r²SCAN run on tetragonal Mg5NiZn4 (space group P4/mmm, No. 123) finished: main component V_zz of the EFG tensor at Ni = 0.65 ×10²¹ V/m², Ni quadrupolar asymmetry parameter η_Q = 0.00, size of the Ni NMR quadrupolar coupling C_Q = 2.54 MHz, highest-frequency Ni NQR line = 1.27 MHz
HSE06 + spin-orbit coupling run on rhombohedral cesium germanium bromide (space group R3m, No. 160) finished: conductivity-to-relaxation-time ratio (undoped, a direction, 900 K) = 0.00029 ×10¹⁸ per Ω m s, undoped electrical conductivity over relaxation time along the c axis at 900 K = 0.00032 ×10¹⁸ per Ω m s